DFT results

crystal	space group	method	remark	energy of mixing from TiCo3 and TaCo3 in the I4/mmm structure [meV/atom]
TaTiCo<sub>6</sub>	Cmmm	RPA@PBEsol	doubtful: it includes the strain energy of another functional's geometry	-26.55